Calculated properties

Q: What does the RPA on parting layers (on PBEsol's orbitals, with r²SCAN+D4's spacing and relaxation) give for AgAlP2Se6 in C2?
A: The RPA exfoliation energy is 14.9 meV Å⁻².